DFT results

Crystal & Space group & Theory & Result \\
\hline
MnAu6Ga2 & No. 15 & DFT-r2SCAN & V_zz(Mn) 1.62 ×10²¹ V/m²; η_Q(Mn) 0.95; absolute value of eQV_zz/h at the manganese nucleus 12.9 MHz; position of the highest-frequency peak in the manganese NQR spectrum 3.45 MHz; V_zz(Ga) -4.64 ×10²¹ V/m²; η_Q(Ga) 0.27 \\
Cu2SnSe2S & No. 36 & DFT-r2SCAN & V_zz(Se) 30.2 ×10²¹ V/m²; η_Q(Se) 0.05; V_zz(S) -9.88 ×10²¹ V/m²; η_Q(S) 0.72; absolute value of eQV_zz/h at the sulfur nucleus 16.6 MHz; position of the highest-frequency peak in the sulfur NQR spectrum 8.98 MHz \\
SrRuZnGa2 & No. 123 & DFT-r2SCAN & V_zz(Ga) -20.5 ×10²¹ V/m²; η_Q(Ga) 0.16; absolute value of eQV_zz/h at the gallium nucleus 84.9 MHz; position of the highest-frequency peak in the gallium NQR spectrum 42.6 MHz \\
Na3DyY2S6 & No. 12 & DFT-r2SCAN & V_zz(Y) 1.49 ×10²¹ V/m²; η_Q(Y) 0.01 \\
Na8HfP4 & Fd-3m & DFT-r2SCAN & V_zz(Hf) 0.00 ×10²¹ V/m²; V_zz(P) -2.81 ×10²¹ V/m²; η_Q(P) 0.00 \\
MnNi5Si & No. 123 & DFT-r2SCAN & V_zz(Mn) -0.80 ×10²¹ V/m²; η_Q(Mn) 0.00; absolute value of eQV_zz/h at the manganese nucleus 6.35 MHz; position of the highest-frequency peak in the manganese NQR spectrum 1.90 MHz; V_zz(Si) 0.64 ×10²¹ V/m²; η_Q(Si) 0.00 \\
C14H10Br2CoN2S2 & No. 13 & r2SCAN+rVV10 & V_zz(Br) 19.4 ×10²¹ V/m²; η_Q(Br) 0.09; absolute value of eQV_zz/h at the bromine nucleus 145 MHz; position of the highest-frequency peak in the bromine NQR spectrum 72.5 MHz \\
BaYCuSi3 & No. 69 & DFT-r2SCAN & V_zz(Ba) 6.10 ×10²¹ V/m²; η_Q(Ba) 0.16; absolute value of eQV_zz/h at the barium nucleus 34.8 MHz; position of the highest-frequency peak in the barium NQR spectrum 17.5 MHz; V_zz(Y) -2.05 ×10²¹ V/m²; η_Q(Y) 0.22 \\
Sm2Cr2C3 & No. 12 & DFT-r2SCAN & V_zz(Cr) 2.09 ×10²¹ V/m²; η_Q(Cr) 0.33; absolute value of eQV_zz/h at the chromium nucleus 7.58 MHz; position of the highest-frequency peak in the chromium NQR spectrum 3.86 MHz \\
TlMoF4 & C2/c & r2SCAN+U & V_zz(Tl) -7.96 ×10²¹ V/m²; η_Q(Tl) 0.73; V_zz(Mo) -8.22 ×10²¹ V/m²; η_Q(Mo) 0.05; absolute value of eQV_zz/h at the molybdenum nucleus 4.37 MHz; position of the highest-frequency peak in the molybdenum NQR spectrum 1.31 MHz \\
PuVO5 & No. 15 & r2SCAN+U & V_zz(V) -1.82 ×10²¹ V/m²; η_Q(V) 0.13; absolute value of eQV_zz/h at the vanadium nucleus 2.28 MHz; position of the highest-frequency peak in the vanadium NQR spectrum 0.488 MHz \\
MnP-type ZrTe & Pnma & DFT-r2SCAN & V_zz(Zr) -1.45 ×10²¹ V/m²; η_Q(Zr) 0.56; absolute value of eQV_zz/h at the zirconium nucleus 6.18 MHz; position of the highest-frequency peak in the zirconium NQR spectrum 1.76 MHz; V_zz(Te) 3.41 ×10²¹ V/m²; η_Q(Te) 0.23 \\